compound	space group	functional	result
A15 SnV3	-	PBEsol+DMFT	Sommerfeld coefficient γ 20.728 mJ/(mol K²)
InSc2Se	P63/mmc	r2SCAN, harmonic	upper edge divided by lower edge of the lowest-frequency gap in the r2SCAN phonon spectrum (set to 1 without a gap) 1; DFT-r2SCAN zero point energy 29.5 meV atom⁻¹; phonon entropy at 298 K calculated with r2SCAN 146.8 J/(mol K)
Pt3Pd3Zr2	Pmmm	DFT-r2SCAN	E_above_hull 3 meV atom⁻¹; energy of cohesion 6.08 eV atom⁻¹; density of states at the Fermi level 0.15 per eV per atom; band value of the electronic specific heat coefficient 2.80 mJ/(mol K²); mass density 14 g/cm3; formation energy with SOC -0.971 eV atom⁻¹
TaNb2B6	R-3m	PBEsol+DMFT	Sommerfeld coefficient γ 7.767 mJ/(mol K²)
K3YF6	P21/c	DFT-r2SCAN	isochoric molar heat capacity at 50 K 75 J/(mol K); isochoric molar heat capacity at 100 K 146 J/(mol K); isochoric molar heat capacity at 200 K 207 J/(mol K); isochoric molar heat capacity at 298 K 227 J/(mol K); isochoric molar heat capacity at 600 K 243 J/(mol K); isochoric molar heat capacity at 1000 K 247 J/(mol K)
Ir2FeMo	I-4m2	PBEsol+DMFT	Sommerfeld coefficient γ 12.240 mJ/(mol K²)
Ru4Cu3O12	Im-3	DFT-r2SCAN	E_above_hull 0.0 meV atom⁻¹; energy of cohesion 4.75 eV atom⁻¹; density of states at the Fermi level 0.25 per eV per atom; band value of the electronic specific heat coefficient 11.2 mJ/(mol K²); mass density 6.61 g/cm3
GaPd3Ca2	R-3m	DFT-r2SCAN	E_above_hull 0.0 meV atom⁻¹; energy of cohesion 4.03 eV atom⁻¹; density of states at the Fermi level 0.42 per eV per atom; band value of the electronic specific heat coefficient 5.88 mJ/(mol K²); mass density 6.93 g/cm3
PtSr3Ba6	Cmcm	DFT-r2SCAN	E_above_hull 16 meV atom⁻¹; energy of cohesion 2.56 eV atom⁻¹; density of states at the Fermi level 0.81 per eV per atom; band value of the electronic specific heat coefficient 19.1 mJ/(mol K²); mass density 3.67 g/cm3; formation energy with SOC -0.219 eV atom⁻¹
Na4LiCe3O8	R-3m	r2SCAN+U	density of states at the Fermi level 0.51 per eV per atom; band value of the electronic specific heat coefficient 19.2 mJ/(mol K²); mass density 4.71 g/cm3
Cu3Ag2Al2	C2/m	DFT-r2SCAN	E_above_hull 69 meV atom⁻¹; energy of cohesion 3.62 eV atom⁻¹; density of states at the Fermi level 0.25 per eV per atom; band value of the electronic specific heat coefficient 4.13 mJ/(mol K²); mass density 7.83 g/cm3
FeZnGe	Pmmm	DFT-r2SCAN	E_above_hull 102 meV atom⁻¹; energy of cohesion 3.27 eV atom⁻¹; density of states at the Fermi level 0.35 per eV per atom; band value of the electronic specific heat coefficient 2.49 mJ/(mol K²); mass density 6.92 g/cm3